Calculated properties

Q: What does PET-OMat-S (machine-learned potential) give for Ca₂Cu₃AlSn₄ (P-4m2)?
A: The unit cell volume is 221.1 Å³ and the number of atoms in the cell is 10.

Task: estimate the r²SCAN result for Lu₃O₄ (C2/c).
Answer: unit cell volume 1661 Å³, number of formula units Z 16 and volume per atom 14.83 Å³

Q: What does r²SCAN give for Rb₂CaSi₄O₁₀ (P-1)?
A: The unit cell volume (Z = 2) is 543.7 Å³ and the volume per atom is 15.99 Å³.

Q: What does r²SCAN give for Zr₃Pd₂Al₇ (R-3m)?
A: The unit cell volume (hexagonal axes, Z = 3) is 608.4 Å³.

Q: What does r²SCAN+U give for FeMoO₃ (R-3)?
A: The unit cell volume (hexagonal axes) is 352.5 Å³ and the number of atoms in the cell is 30.

Q: What does r²SCAN give for titanium(III) sulfide (P6₃/mmc)?
A: The unit cell volume is 184.9 Å³ and the number of atoms in the cell is 10.

Q: What does MACE-MPA-0+D3(BJ) (machine-learned potential) give for AlIn₃Ga₆P₁₀ (P1)?
A: The unit cell volume is 437.7 Å³ and the number of formula units Z is 1.

Q: What does GGA-PBEsol give for Cu₃AlS₄ (I-42m)?
A: The unit cell volume (16 atoms) is 280.2 Å³.

Task: estimate the GGA-PBEsol result for Ca₂Cd₂O₃S (P4/mmm).
Answer: unit cell volume (Z = 1) 124.7 Å³ and volume per atom 15.59 Å³

Task: estimate the GGA-PBE result for Cd4Hg2SeS5 (P3m1).
Answer: unit cell volume (12 atoms) 323.9 Å³

Q: What does r²SCANh give for Fe₄Sb₂O₉ (Pbam)?
A: The unit cell volume is 397.8 Å³ and the number of atoms in the cell is 30.

Q: What does GGA-PBE give for AlOCl (F-43m)?
A: The unit cell volume (48 atoms) is 768.5 Å³ and the volume per atom is 16.01 Å³.